According to r2SCAN+rVV10, ZnGeAs2 (101) [I-42d] with an AuSn (10-10) [P63/mmc] overlayer (remark: this method failed a lab check: work of separation) has a work of separation of 1.06 J/m².

At the LDA level, CsGeSbI6 (space group P312) (at 1 GPa) (remark: without LO-TO splitting) shows a top optical phonon of 174 cm-1.

According to HSE12, monoclinic AlAg4Cu4 (space group Cm) has a density of states within about 0.4 eV of the Fermi level of 0.230 states/eV per atom.

At the HSE06 with spin-orbit coupling where it matters, at 300 K level, tetragonal Zn2GeS4 (space group I-42m) shows a density-of-states mass of the electrons in HSE06 of 0.31 mₑ.

According to r2SCAN+U, orthorhombic NiLa4LiO8 (space group Cmmm) has an elastic constant (C11) of 246 GPa, an elastic constant (C12) of 105 GPa, an elastic constant (C13) of 93.6 GPa, an elastic constant (C22) of 282 GPa, an elastic constant (C23) of 101 GPa and an elastic constant (C33) of 214 GPa.

According to r2SCAN, hexagonal ScHS (space group P-6m2) has a calculated band gap of 1.23 eV.

At the r2SCAN+U level, TiVO4 (space group C2/m) shows an elastic constant (C11) of 274 GPa, an elastic constant (C12) of 111 GPa, an elastic constant (C13) of 136 GPa, an elastic constant (C22) of 314 GPa, an elastic constant (C23) of 109 GPa and an elastic constant (C33) of 301 GPa.

According to r2SCAN + spin-orbit coupling, rhombohedral Al6Ge5 (space group R-3c) (remark: The undoped crystal's own electrons and holes change the coefficient by 10 μV/K or more up to 10¹⁸ per cm³ at 600 K and up to 10¹⁹ at 900 K, and the second set's often at heavier doping and lower temperature too. Those values, of which some even have their sign reversed, hang on the gap, and on giving electrons and holes the same relaxation time. r2SCAN usually makes a gap too narrow. HSE06 gives these bands a gap of 0.78 eV) has a undoped conductivity over relaxation time (300 K) of 2.1e-05 ×10¹⁸ per Ω m s, a undoped conductivity over relaxation time (600 K) of 0.028 ×10¹⁸ per Ω m s and a undoped conductivity over relaxation time (900 K) of 0.40 ×10¹⁸ per Ω m s.